Computed values

At the r2SCAN+rVV10 level, Rb4Si2Se3S3 [Cm] shows a cell volume of 741.4 Å³, a number of formula units Z of 2 and a volume per atom of 30.89 Å³.
At the MACE-MPA-0 (machine-learned potential) level, AlBaInO4 [No. 173] shows a conventional cell volume (Z = 2) of 246.5 Å³.
At the DFT-LDA level, GaAlN2 [R3m] shows a unit cell volume (hexagonal axes) of 130.8 Å³ and a number of atoms in the cell of 12.
At the r2SCAN+D3(BJ) level, Ca6GaN5 [No. 193] shows a unit cell volume of 408.8 Å³, a number of formula units Z of 2 and a volume per atom of 17.03 Å³.
According to DFT (PBEsol), AuSSb [No. 12] has a volume of the unit cell (12 atoms) of 277.0 Å³.
According to PET-OMat-S (machine-learned potential), Zn2SeTe [P3m1] has a volume of the conventional unit cell of 106.4 Å³ and a number of atoms in the cell of 4.
According to DFT (r2SCAN), TiTaNb2Ni8 [R3m] has a cell volume V (hexagonal axes, 36 atoms) of 452.8 Å³.
At the DFT (r2SCAN) level, ordered Rb0.5K0.5Sr3 [No. 187] shows a unit-cell volume of 495.4 Å³, a number of atoms in the cell of 8 and a volume per atom of 61.93 Å³.
At the HISS level, Ti2Se [P63/mmc] shows a unit cell volume of 101.8 Å³ and a number of atoms in the cell of 6.
According to r2SCANh, BrSSb [No. 62] has a unit-cell volume (Z = 4) of 339.1 Å³.
At the MS2 level, CoNi3Si8 [No. 65] shows a unit cell volume of 306.4 Å³ and a number of formula units Z of 2.
According to DFT (r2SCAN), La2OSn [No. 129] has a unit-cell volume of 213.3 Å³ and a number of atoms in the cell of 8.